PBE+U gives Co₂K₂O₃ (P2₁/c) a net moment per formula unit of 0.00 μB.
r2SCAN+rVV10 gives NbTeF₂ (Cmcm) a net moment per formula unit of 0.00 μB.
DFT (r2SCAN) gives D022-Mn3Ga (I4/mmm) a net moment per formula unit of 2.01 μB.
DFT (PBE) predicts that Mg2Si (Fm-3m) has a net moment per formula unit of 0.00 μB.
DFT (r2SCAN) gives TiScN₂ (I4₁/amd) a net moment per formula unit of 0.00 μB.
DFT (PBEsol) gives Ti₂MoNbO₈ (C222) (remark: another spin order may be lower) a net moment per formula unit of 2.54 μB.
r2SCAN+rVV10 gives CoF₂ (P-3m1) a net moment per formula unit of 1.5 μB.
DFT (r2SCAN) gives Fe₄GeAs₃ (R3) (remark: the magnetic order is undecided) a net moment per formula unit of 10.67 μB.